Computed values

Crystal & Symmetry & Method & Remark & Result \\
\hline
rhombohedral Na3SbSe3S & R3m & r²SCAN & - & unit cell volume (hexagonal axes, 24 atoms) 618.3 Å³; volume per atom 25.76 Å³ \\
Bi2Sb2SeTe5 & Pm & PET-OMat-S+D3(BJ) (machine-learned potential) & - & unit cell volume 321.6 Å³; number of formula units Z 1 \\
monoclinic TaCO4 & C2/m & r2SCAN+rVV10 & - & unit cell volume 256.8 Å³; number of formula units Z 4 \\
orthorhombic K2TaNbO6 & Amm2 & r²SCAN & - & unit cell volume 257.3 Å³; number of atoms in the cell 20 \\
cubic magnesium stannide & - & LDA & - & unit cell volume 295.4 Å³; number of formula units Z 4 \\
hexagonal YCu3B2 & P6/mmm & r²SCAN & - & unit cell volume (Z = 1) 71.65 Å³; volume per atom 11.94 Å³ \\
α-tetrathiafulvalene (C6H4S4) & P2_1/c & r2SCAN+D3(BJ) & - & unit cell volume 379.3 Å³; number of atoms in the cell 28 \\
trigonal Al2PAs & P3m1 & PBEsol & - & unit cell volume 86.62 Å³; number of atoms in the cell 4; volume per atom 21.65 Å³ \\
cubic LiNi3C & Pm-3m & PBE & - & unit cell volume (5 atoms) 52.95 Å³ \\
monoclinic Ag2GeTe3 & Cc & PBEsol & - & unit cell volume 725.5 Å³; number of atoms in the cell 24 \\
triclinic C30H12O4 & P-1 & PET-MAD-S 1.6+D3(BJ) (machine-learned potential) & doubtful: the cell isn't fully relaxed & unit cell volume 889.8 Å³; number of formula units Z 2 \\
FeB-type hafnium monosilicide & - & HSE06 & - & unit cell volume 134.8 Å³; number of formula units Z 4 \\
tetragonal SrRuSbF & P4/nmm & r²SCAN & - & unit cell volume (Z = 2) 163.8 Å³ \\
cubic Al4GeAs3 & P-43m & r²SCAN & - & unit cell volume (Z = 1) 186.0 Å³ \\
tetragonal Sc3PdH4 & P4/mmm & r²SCAN & - & unit cell volume 179.2 Å³; number of formula units Z 2 \\
cubic WIr7 & Fm-3m & r²SCAN & - & unit cell volume 458.9 Å³; number of formula units Z 4 \\